Q: What does r2SCAN+U give for ZnScMo3O8 in Cc?
A: The 1D u_rms(Zn) at 298 K is 0.078 Å, the 1D u_rms(Sc) at 298 K is 0.073 Å, the 1D u_rms(Mo) at 298 K is 0.067 Å and the 1D u_rms(O) at 298 K is 0.080 Å.

Task: estimate the r²SCAN result for PdAlCr4S8 in I-4m2.
Answer: 1D u_rms(Pd) at 298 K 0.098 Å, 1D u_rms(Al) at 298 K 0.080 Å, 1D u_rms(Cr) at 298 K 0.078 Å and 1D u_rms(S) at 298 K 0.080 Å

Q: What does r2SCAN+U give for Sr6ScCr(BO3)6 in R-3?
A: The 1D u_rms(Sr) at 298 K is 0.081 Å, the 1D u_rms(Sc) at 298 K is 0.069 Å, the 1D u_rms(Cr) at 298 K is 0.063 Å, the 1D u_rms(B) at 298 K is 0.074 Å and the 1D u_rms(O) at 298 K is 0.086 Å.

Q: What does r²SCAN give for green phase Y211?
A: The 1D u_rms(Ba) at 298 K is 0.085 Å, the 1D u_rms(Y) at 298 K is 0.062 Å, the 1D u_rms(Cu) at 298 K is 0.068 Å and the 1D u_rms(O) at 298 K is 0.083 Å.

Q: What does r2SCAN+rVV10 give for Cs3Cu2Br5 in Pnma?
A: The 1D u_rms(Cs) at 298 K is 0.180 Å, the 1D u_rms(Cu) at 298 K is 0.203 Å and the 1D u_rms(Br) at 298 K is 0.183 Å.

Q: What does r2SCAN+rVV10 give for Ba3TlBr in P21/m?
A: The 1D u_rms(Ba) at 298 K is 0.155 Å, the 1D u_rms(Tl) at 298 K is 0.156 Å and the 1D u_rms(Br) at 298 K is 0.153 Å.

Task: estimate the r²SCAN result for Na2GeS3 in P21/c.
Answer: 1D u_rms(Na) at 298 K 0.172 Å, 1D u_rms(Ge) at 298 K 0.112 Å and 1D u_rms(S) at 298 K 0.134 Å

Task: estimate the r²SCAN result for half-Heusler MgPtSb.
Answer: 1D u_rms(Mg) at 298 K 0.094 Å, 1D u_rms(Pt) at 298 K 0.085 Å and 1D u_rms(Sb) at 298 K 0.076 Å

Q: What does r²SCAN give for V3GeC in Cmcm?
A: The 1D u_rms(V) at 298 K is 0.063 Å, the 1D u_rms(Ge) at 298 K is 0.063 Å and the 1D u_rms(C) at 298 K is 0.064 Å.

Task: estimate the r²SCAN result for SrEr2S4 in Pnma.
Answer: 1D u_rms(Sr) at 298 K 0.098 Å, 1D u_rms(Er) at 298 K 0.083 Å and 1D u_rms(S) at 298 K 0.089 Å